Computed values

Al$_{8}$P$_{3}$As$_{5}$ (P2)
functional: PBEsol
unit cell volume: 351.3 Å³
number of formula units Z: 1
volume per atom: 21.96 Å³

TaTiC (I4$_{1}$md)
functional: r2SCAN
volume of the conventional unit cell (Z = 8): 322.7 Å³